DFT results

- orthorhombic KNaS (space group Pnma, orthorhombic), sodium self-interstitial, in the growth that favours it most: r²SCAN with HSE06 band edges formation energy at the VBM for charge state +1 -1.45 eV, formation energy at the VBM for charge state 0 2.10 eV
- triclinic Ag2W2O7 (space group P-1, triclinic), chlorine replacing oxygen, site 2i at 0.17 0.51 0.7, in equilibrium with the phases into which the crystal would decompose: r²SCAN with HSE06 band edges formation energy at the VBM for charge state 0 2.56 eV, formation energy at the VBM for charge state -1 5.22 eV
- wurtzite AlAs (space group P63mc, hexagonal), aluminum on the arsenic site, in the growth that favours it most: r²SCAN with HSE06 band edges formation energy at the VBM for charge state +3 2.53 eV, formation energy at the VBM for charge state +2 2.37 eV, formation energy at the VBM for charge state +1 2.37 eV, formation energy at the VBM for charge state 0 2.94 eV, formation energy at the VBM for charge state -1 4.00 eV, formation energy at the VBM for charge state -2 5.62 eV
- tetragonal CuHg2BS4 (space group I-4, tetragonal), lanthanum replacing mercury, site 2c at 0 0.5 0.25, in the growth that favours it most: r²SCAN with HSE06 band edges formation energy at the VBM for charge state +1 0.47 eV, formation energy at the VBM for charge state 0 1.72 eV, formation energy at the VBM for charge state -1 3.19 eV
- monoclinic Zn2Sn2AsP3 (space group C2, monoclinic), aluminum replacing tin, in the growth that favours it most: r²SCAN with HSE06 band edges formation energy at the VBM for charge state 0 0.73 eV, formation energy at the VBM for charge state -1 0.75 eV
- orthorhombic Rb2Pt(CN)4 (space group Imma, orthorhombic), oxygen replacing nitrogen, site 8i at 0.22 0.25 0.97, in equilibrium with the phases into which the crystal would decompose: r²SCAN with HSE06 band edges formation energy at the VBM for charge state +1 -0.23 eV, formation energy at the VBM for charge state 0 2.24 eV, formation energy at the VBM for charge state -1 5.73 eV
- cubic Y2O3 (space group Ia-3), Al on Y's site, site 8a at 0 0 0, in the growth that favours it most: r²SCAN with HSE06 band edges (remark: further charges may be stable) formation energy at the VBM for charge state +3 0.18 eV, formation energy at the VBM for charge state +2 0.65 eV, formation energy at the VBM for charge state +1 0.93 eV, formation energy at the VBM for charge state 0 2.01 eV
- BaPdTeO6 (space group P312), O vacancy, in equilibrium with the phases into which the crystal would decompose: r²SCAN with HSE06 band edges formation energy at the VBM for charge state +2 -0.47 eV, formation energy at the VBM for charge state +1 0.23 eV, formation energy at the VBM for charge state 0 1.91 eV, formation energy at the VBM for charge state -1 4.59 eV, formation energy at the VBM for charge state -2 7.83 eV
- 4H-ZnS (space group P63mc), Cl on S's site, site 2b at 1/3 2/3 0.44, in the growth that favours it most: r²SCAN with HSE06 band edges (remark: further charges may be stable) formation energy at the VBM for charge state +1 -1.41 eV, formation energy at the VBM for charge state -1 5.15 eV
- CuPt-ordered InGaP2 (space group R3m, rhombohedral), phosphorus vacancy, site 3a at 0 0 0.62, in the growth that favours it most: r²SCAN with HSE06 band edges formation energy at the VBM for charge state +3 1.44 eV, formation energy at the VBM for charge state +1 0.79 eV, formation energy at the VBM for charge state 0 1.66 eV, formation energy at the VBM for charge state -1 2.69 eV, formation energy at the VBM for charge state -2 4.45 eV, formation energy at the VBM for charge state -3 6.30 eV
- tetragonal B2AsP (space group P-4m2, tetragonal), oxygen replacing phosphorus, in the growth that favours it most: r²SCAN with HSE06 band edges formation energy at the VBM for charge state +1 4.22 eV, formation energy at the VBM for charge state 0 4.75 eV, formation energy at the VBM for charge state -1 6.59 eV
- tetragonal Zn3BeTe4 (space group I-42m, tetragonal), zinc self-interstitial, in the growth that favours it most: r²SCAN+rVV10 with HSE06 band edges (remark: further charges may be stable) formation energy at the VBM for charge state +2 0.52 eV, formation energy at the VBM for charge state +1 1.63 eV, formation energy at the VBM for charge state 0 3.05 eV, formation energy at the VBM for charge state -1 5.45 eV, formation energy at the VBM for charge state -2 7.71 eV